rhombohedral manganese orthotellurate (space group R-3) by r2SCAN+U → Curie–Weiss temperature -79 K [measured: Curie-Weiss temperature = -125 K (Mg3TeO6 type, fit above about 100 K, magnetic susceptibility)]
tetragonal Ti-Nb-Mn-Fe compound TiNbMnFe (space group P4mm) by DFT (r2SCAN) → Curie–Weiss temperature 361 K